DFT results

Li3FeVP2O8F2 (P-1) | r²SCAN+U | energy above the ground-state hull 29 meV per atom | density 3.33 g cm⁻³
Mo2TeSe3 (P-6m2) | r²SCAN+rVV10 | energy above the ground-state hull 23 meV per atom | cohesive energy 4.39 eV/atom | density 7.06 g cm⁻³ | formation enthalpy with spin-orbit coupling -0.615 eV/atom
CeAg2Rb3F9 (P-3m1) | DFT (r2SCAN) | energy above the ground-state hull 82 meV per atom | cohesive energy 4.13 eV/atom | density 4.42 g cm⁻³
VSO4F3 (Pbcn) | r²SCAN+rVV10 | energy above the ground-state hull 106 meV per atom | cohesive energy 4.50 eV/atom | density 2.64 g cm⁻³
Ga5Er3O12 (Ia-3d) | DFT (r2SCAN) (remark: 4f levels left out) | energy above the ground-state hull 0.0 meV per atom | density 7.62 g cm⁻³; vs lab value: density 7.49 g/cm³ (garnet)
SnDyCsI6 (P312) | r²SCAN+rVV10 (remark: 4f levels left out) | energy above the ground-state hull 45 meV per atom | density 4.41 g cm⁻³ | formation enthalpy with spin-orbit coupling -1.248 eV/atom
ErDy2Li3S6 (C2/m) | DFT (r2SCAN) (remark: 4f levels left out) | energy above the ground-state hull 0.0 meV per atom | density 4.83 g cm⁻³
Tl4KI5 (Immm) | r²SCAN+rVV10 | energy above the ground-state hull 17 meV per atom | cohesive energy 2.66 eV/atom | density 5.86 g cm⁻³ | formation enthalpy with spin-orbit coupling -0.831 eV/atom
RuNa2F6 (P42/mnm) | DFT (r2SCAN) | energy above the ground-state hull 0.0 meV per atom | cohesive energy 4.05 eV/atom | density 3.49 g cm⁻³
ReHgTl2Cl8 (P-1) | r²SCAN+rVV10 | energy above the ground-state hull 41 meV per atom | cohesive energy 3.04 eV/atom | density 5.26 g cm⁻³ | formation enthalpy with spin-orbit coupling -1.003 eV/atom
Cu2Ba2O5 (Pna21) | DFT (r2SCAN) | energy above the ground-state hull 28 meV per atom | cohesive energy 4.64 eV/atom | density 5.26 g cm⁻³
Co3Cs2S4 (Ibam) | DFT (r2SCAN) | energy above the ground-state hull 0.0 meV per atom | cohesive energy 3.90 eV/atom | density 4.29 g cm⁻³
C18H13Cl2N3OS (P-1) | r²SCAN+rVV10 | energy above the ground-state hull 333 meV per atom | cohesive energy 5.07 eV/atom | density 1.63 g cm⁻³
NaPO3NH3 (P63) | DFT (r2SCAN) | energy above the ground-state hull 0.0 meV per atom | cohesive energy 4.29 eV/atom | density 2.31 g cm⁻³
CoLa2CaO6 (P-1) | r²SCAN+U | energy above the ground-state hull 43 meV per atom | density 6.13 g cm⁻³
Li4Ni3Fe3Sn2O16 (Cm) | r²SCAN+U | energy above the ground-state hull 50 meV per atom | density 5.08 g cm⁻³ | formation enthalpy with spin-orbit coupling -1.611 eV/atom
Al2Ir2Fe2TiZr (P-4m2) | DFT (r2SCAN) | energy above the ground-state hull 74 meV per atom | cohesive energy 5.85 eV/atom | density 10.25 g cm⁻³ | formation enthalpy with spin-orbit coupling -0.699 eV/atom
Cu2Cs3Cl7 (Ccce) | r²SCAN+rVV10 | energy above the ground-state hull 0.0 meV per atom | cohesive energy 3.28 eV/atom | density 3.79 g cm⁻³
CeLi2NaCl6 (R3) | r²SCAN+U | energy above the ground-state hull 40 meV per atom | density 2.71 g cm⁻³
FePO4·H2O (C2/c) | r²SCAN+U | energy above the ground-state hull 0.0 meV per atom | density 3.19 g cm⁻³
V2O3 (P-1) | r²SCAN+U | energy above the ground-state hull 29 meV per atom | density 4.79 g cm⁻³; vs lab value: V2O3 (R-3c): density 4.85 g/cm³
PbBa2 (Pnma) | DFT (r2SCAN) | energy above the ground-state hull 0.0 meV per atom | cohesive energy 3.04 eV/atom | density 5.88 g cm⁻³ | formation enthalpy with spin-orbit coupling -0.764 eV/atom; vs lab value: formation enthalpy -201 kJ/mol
Ag2FeI4 (I-42m) | r²SCAN+U+rVV10 | energy above the ground-state hull 30 meV per atom | density 5.18 g cm⁻³ | formation enthalpy with spin-orbit coupling -0.292 eV/atom
SnIn3Na3O8 (R-3m) | DFT (r2SCAN) | energy above the ground-state hull 21 meV per atom | cohesive energy 4.29 eV/atom | density 5.54 g cm⁻³ | formation enthalpy with spin-orbit coupling -1.864 eV/atom